PdPtNi₆ in P3̄m1, No. 164 (superlattice period 2 + 2) was studied in PET-OMat-S (machine-learned potential), where its atomic volume equals 12.1 Å^3/atom. Within SOGGA, HgMg₃Se₃Te in P3m1, No. 156 (biaxially strained by +2.4% in the (112̄0) plane) is found to have an atomic volume of 28.7 Å^3/atom. Within r²SCAN, TiW in Cmmm, No. 65 is found to have an atomic volume of 16.0 Å^3/atom. Within r²SCAN, CoNi₅Pt₂ in I4/mmm, No. 139 is found to have an atomic volume of 11.9 Å^3/atom.